Simulation summary

Calculations on DyK3Pm2Te6 (No. 12) with r2SCAN+rVV10 shifted to the HSE06 gap yield a refractive index at 589 nm (perpendicular to the ab plane) of 2.60, a refractive index at 589 nm (along b) of 2.94 and a refractive index at 589 nm (along a) of 2.94.
With LDA, we obtain for BiMg6NSb (No. 216) (under biaxial strain of +3% in the (001) plane) a density of states within about 0.2 eV of the Fermi level of 0.330 states/eV per atom.
Calculations on Au2InSb (No. 187) with r2SCAN yield an absorption of a small sphere in water (400 to 700 nm) of 13 μm²/μm³ and an absorption of a small sphere in water (700 to 1350 nm) of 3.8 μm²/μm³.
With an estimate of Ce³⁺'s light (r2SCAN+U ΔSCF and a learned potential's force constants, scaled to measurement), we obtain for La9Gd3OCl34 (Pm) an estimated energy of Ce³⁺'s 5d-4f emission of 3.49 eV.
With optB86b-vdW, we obtain for Al2Co2FeHfIr2 (No. 115) a net moment of 0.68 μB per atom.
With r2SCAN, we obtain for As2HfNiSr (No. 119) (remark: doubtful: the gap is so narrow that the bands may be crossed or inverted) a calculated smallest direct gap of 0.168 eV.
With HSE06, we obtain for As2O8Te (No. 14) a calculated band gap of 3.35 eV.
Calculations on SrCaF4 (P4/mmm) with r2SCAN yield an electron density of states mass of 0.59 m_e, an effective density of conduction states at 300 K of 1.1e+19 per cm³, a distance to the next conduction band of 1.18 eV, a hole mass of 3.0 m_e, a hole density of states mass of 5.4 m_e and an effective density of valence states at 300 K of 3.1e+20 per cm³.
With r2SCAN+rVV10, we obtain for Au3SnSb (P21/m) a resistivity times mean free path along worst axis of 32.7 ×10⁻¹⁶ Ω m².
With LDA, we obtain for BaF6Os (No. 166) a largest spin moment on one atom of 1.537 μB.
Calculations on CuTi3 (No. 223) (lattice parameters set to Ti3Au values) with N12 yield a lowest optical phonon at the zone centre (negative if imaginary) of 125.8 cm⁻¹.
With r2SCAN, we obtain for La2MnPt9 (No. 123) a field gradient Vzz (La) of -1.86 ×10²¹ V/m², a field gradient's asymmetry (La) of 0.00, a quadrupole coupling size (La) of 9.24 MHz and a highest NQR line (La) of 1.98 MHz.
With PBEsol, we obtain for SrPbCl4 (R-3m) (2 + 2 superlattice) a density of 4.381 g/cm³, a mean distance to the nearest neighbour of 2.992 Å, a lattice constant a of 4.895 Å, a lattice constant c of 47.86 Å, a mean distance from Sr to its 8 nearest neighbours of 2.995 Å and a mean distance from Pb to its 8 nearest neighbours of 2.996 Å.
Calculations on CsLaMnTe3 (No. 63) with r2SCAN+rVV10 yield a distance to the next valence band of its spin of 0.00 eV.
With HSE06, we obtain for Cu2F2O4Sr3 (No. 139) a calculated least direct gap of 3.53 eV.
With r2SCAN, we obtain for a (010)-oriented PdSeTe surface (No. 11) (11.7 Å thick layer) a work function of 5.09 eV.
Calculations on C2CdNiO6 (No. 148) (under biaxial strain of +1% in the (0001) plane) with HSE06 (remark: without LO-TO splitting) yield a top optical phonon of 1453 cm⁻¹.
With r2SCAN, we obtain for B4TiY (No. 191) a reflectance (450 nm) of 45 %, a reflectance (550 nm) of 45 %, a reflectance (633 nm) of 43 % and a reflectance (650 nm) of 43 %.
With r2SCAN+U+rVV10, we obtain for Br2Cr (No. 12) a mean Bader basin volume (Cr) of 12.7 Å³ and a mean Bader basin volume (Br) of 33.7 Å³.
Calculations on Ge2SnZr (No. 63) with r2SCAN yield a density of 7.19 g/cm³, an energy above competing phases of 72 meV/atom, a cohesive energy of 4.57 eV/atom and a states at Fermi level of 0.31 per eV per atom.
Calculations on Ge5Sc3 (No. 43) with r2SCAN yield a states at the Fermi level per eV per atom of its element (Sc 3d) of 0.56, a states at the Fermi level per eV per atom of its element (Ge 4s) of 0.032 and a states at the Fermi level per eV per atom of its element (Ge 4p) of 0.15.
With r2SCAN+rVV10 with HSE06 band edges, we obtain for P63mc ZnO(10-10) on Fm-3m NaF(100) a valence offset (film less substrate) of 3.01 eV and a conduction offset (film less substrate) of -3.31 eV.
With r2SCAN+rVV10, we obtain for Sb4Sc5Te (No. 87) a highest phonon frequency of 239 cm-1, a mean phonon frequency of 151 cm-1, a Debye temperature of the mean phonon frequency of 291 K, a widest phonon gap of 21 cm-1, a zero point energy of 28.2 meV/atom and an isochoric specific heat at 298 K of 0.283 J/(g K).
With HSE06, we obtain for a (100)-oriented IrMgP surface (No. 62) (6.4 Å thick layer) a density of states within about 0.2 eV of the Fermi level of 0.434 states/eV per atom.